NiPS4 in P-1, #2 | r²SCAN | total spin moment per formula unit: 0.00 μB
Sr4SnW2O12 in R-3 | r²SCAN | total spin moment per formula unit: 0.00 μB
NaPS2 in Cc, #9 | r²SCAN+rVV10 | total spin moment per formula unit: 0.00 μB
Mn2Ru2PdPt5Ni6 in Fmm2, #42 | BEEF-vdW (remark: another spin order may be lower) | total spin moment per formula unit: 16.06 μB
K2Zn3Te4 in Ibam, #72 | r²SCAN+rVV10 | total spin moment per formula unit: 0.00 μB
Gd2Be2GeO7 in P-42_1m, #113 | r²SCAN | total spin moment per formula unit: 0.00 μB
MgNiAl2 in Cmcm, #63 | r²SCAN | total spin moment per formula unit: 0.00 μB
CoNiAgCu in Pmm2, #25 | PBEsol+SOC (remark: another spin order may be lower) | total spin moment per formula unit: 2.11 μB